- SiZr₂ in P-62m: r2SCAN bulk resistivity times mean free path along the axis where the product is largest 53.3 ×10⁻¹⁶ Ω m²
- 2H-NbTe2 in P63/mmc: r2SCAN+rVV10 bulk resistivity times mean free path along the axis where the product is largest 537 ×10⁻¹⁶ Ω m²
- La₅RuSn₂ in Pbam: r2SCAN bulk resistivity times mean free path along the axis where the product is largest 36.7 ×10⁻¹⁶ Ω m²
- Mn₆PtRh in P4/mmm: r2SCAN bulk resistivity times mean free path along the axis where the product is largest 24.7 ×10⁻¹⁶ Ω m², transport spin polarization -36 %
- MnTe₄V in P2/m: r2SCAN+rVV10 bulk resistivity times mean free path along the axis where the product is largest 49.3 ×10⁻¹⁶ Ω m², transport spin polarization -14 %
- CuZn2Ga8 in P4/mmm: r2SCAN bulk resistivity times mean free path along the axis where the product is largest 9.18 ×10⁻¹⁶ Ω m²
- CoRuIr in Imm2: r2SCAN bulk resistivity times mean free path along the axis where the product is largest 5.84 ×10⁻¹⁶ Ω m², transport spin polarization -22 %
- Ni₂Sc₅Y₂ in Cmce: r2SCAN bulk resistivity times mean free path along the axis where the product is largest 46.7 ×10⁻¹⁶ Ω m², transport spin polarization -6 %
- LaPd2Al8 in C2/m: r2SCAN bulk resistivity times mean free path along the axis where the product is largest 28.3 ×10⁻¹⁶ Ω m²
- AuPt in R-3m: r2SCAN bulk resistivity times mean free path along the axis where the product is largest 12.7 ×10⁻¹⁶ Ω m²
- BaCoP in Cmce: r2SCAN bulk resistivity times mean free path along the axis where the product is largest 86.3 ×10⁻¹⁶ Ω m²
- CuAl2 in I41/amd: r2SCAN bulk resistivity times mean free path along the axis where the product is largest 15.7 ×10⁻¹⁶ Ω m²
- PdAu3Zn6 in P21/m: r2SCAN bulk resistivity times mean free path along the axis where the product is largest 16.6 ×10⁻¹⁶ Ω m²
- BaCu3Si in P4/nmm: r2SCAN bulk resistivity times mean free path along the axis where the product is largest 23.9 ×10⁻¹⁶ Ω m²
- AuRh₂Zr₃ in P4/mmm: r2SCAN bulk resistivity times mean free path along the axis where the product is largest 25.7 ×10⁻¹⁶ Ω m²
- LaPd2Sn in P63/mmc: r2SCAN bulk resistivity times mean free path along the axis where the product is largest 15.0 ×10⁻¹⁶ Ω m²
- Co₃Sr₂ in P-3m1: r2SCAN+rVV10 bulk resistivity times mean free path along the axis where the product is largest 113 ×10⁻¹⁶ Ω m²
- V4AlSn in P4/mmm: r2SCAN bulk resistivity times mean free path along the axis where the product is largest 92.8 ×10⁻¹⁶ Ω m²
- Al₂LaZn in Pnma: r2SCAN bulk resistivity times mean free path along the axis where the product is largest 22.8 ×10⁻¹⁶ Ω m²
- BaCrN₂ in Cmce: r2SCAN bulk resistivity times mean free path along the axis where the product is largest 796 ×10⁻¹⁶ Ω m²
- AcRu2Si2 in I4/mmm: r2SCAN bulk resistivity times mean free path along the axis where the product is largest 29.2 ×10⁻¹⁶ Ω m²
- CuMg₅Pt₄ in P4/mmm: r2SCAN bulk resistivity times mean free path along the axis where the product is largest 14.4 ×10⁻¹⁶ Ω m²
- CO₃Y₄ in P2/c: r2SCAN bulk resistivity times mean free path along the axis where the product is largest 19.0 ×10⁻¹⁶ Ω m²
- Ca₃Fe₂Ge₄ in C2/m: r2SCAN bulk resistivity times mean free path along the axis where the product is largest 92.2 ×10⁻¹⁶ Ω m²
- Au₄Cu₅Ni in P4/mmm: r2SCAN bulk resistivity times mean free path along the axis where the product is largest 11.2 ×10⁻¹⁶ Ω m²
- HfLi₃Pu₂Se₆ in C2/m: r2SCAN bulk resistivity times mean free path along the axis where the product is largest 324 ×10⁻¹⁶ Ω m², transport spin polarization 100 %
- kappa-phase BHf₉Mo₄: r2SCAN bulk resistivity times mean free path along the axis where the product is largest 41.3 ×10⁻¹⁶ Ω m²
- FeRu₅ in Amm2: r2SCAN bulk resistivity times mean free path along the axis where the product is largest 13.2 ×10⁻¹⁶ Ω m²
- La2NiAs2 in P63/mmc: r2SCAN bulk resistivity times mean free path along the axis where the product is largest 124 ×10⁻¹⁶ Ω m²
- La2Pt6GaSi in Pmmn: r2SCAN bulk resistivity times mean free path along the axis where the product is largest 22.1 ×10⁻¹⁶ Ω m²
- CoCr₃Ta₂ in R-3m: r2SCAN bulk resistivity times mean free path along the axis where the product is largest 11.2 ×10⁻¹⁶ Ω m², transport spin polarization 4 %
- AlMg₆Zn₂ in Immm: r2SCAN bulk resistivity times mean free path along the axis where the product is largest 16.2 ×10⁻¹⁶ Ω m²